Simulation summary

Within r2SCAN+U+rVV10, Tl2Cu3(AsF6)F6 (R-3m) is found to have an EFG V_zz (Tl) of 1.98 ×10²¹ V/m², a thallium electric field gradient (EFG) asymmetry parameter of 0.00, an EFG V_zz (Cu) of -6.63 ×10²¹ V/m², a copper electric field gradient (EFG) asymmetry parameter of 0.19, an absolute value of the nuclear quadrupole coupling constant of copper of 35.3 MHz and a highest Cu NQR frequency of 17.7 MHz.
Within r2SCAN+rVV10, RbAcMgSe3 (P21/m) is found to have an EFG V_zz (Rb) of 1.88 ×10²¹ V/m², a rubidium electric field gradient (EFG) asymmetry parameter of 0.73, an absolute value of the nuclear quadrupole coupling constant of rubidium of 6.05 MHz, a highest Rb NQR frequency of 3.28 MHz, an EFG V_zz (Mg) of -0.99 ×10²¹ V/m² and a magnesium electric field gradient (EFG) asymmetry parameter of 0.91.
Within r2SCAN, Cs3NiH5 (P4/mbm) is found to have an EFG V_zz (Ni) of 0.67 ×10²¹ V/m², a nickel electric field gradient (EFG) asymmetry parameter of 0.28, an absolute value of the nuclear quadrupole coupling constant of nickel of 2.63 MHz and a highest Ni NQR frequency of 1.33 MHz.
Mg2NiPt (I4/mmm) was studied in r2SCAN, where its EFG V_zz (Mg) equals -0.45 ×10²¹ V/m², its magnesium electric field gradient (EFG) asymmetry parameter equals 0.00, its absolute value of the nuclear quadrupole coupling constant of magnesium equals 2.15 MHz, its highest Mg NQR frequency equals 0.645 MHz, its EFG V_zz (Ni) equals 0.80 ×10²¹ V/m² and its nickel electric field gradient (EFG) asymmetry parameter equals 0.00.